DFT results

Calculations on In₁₀MgSe₁₀S₆ (Cm) with r2SCAN yield a theoretical band gap of 0.50 eV.

Calculations on the Mg-Ag-Au compound MgAg₂Au₂ (C2/m) with r2SCAN yield a magnesium electric field gradient (Vzz) of 0.54 ×10²¹ V/m², an EFG asymmetry parameter η at the Mg site of 0.21, a magnitude of the Mg quadrupole coupling constant of 2.59 MHz, a highest Mg NQR frequency of 0.770 MHz, a silver electric field gradient (Vzz) of -1.78 ×10²¹ V/m² and an EFG asymmetry parameter η at the Ag site of 0.68.

Calculations on the Ru-Rh-Co compound Ru₃RhCo₃ (R3m) with PBEsol yield an electronic density of states near the Fermi level (within about 0.2 eV) of 1.223 states/eV per atom, a spin polarisation of the electronic states near the Fermi level of -17.99 % and a maximum local spin moment of 1.523 μB.

With r2SCAN, we obtain for the Pd-Ag-Au compound Pd₆AgAu (C2/m) a Fermi-level density of states g(EF) in the presence of SOC of 1.14 per eV per atom.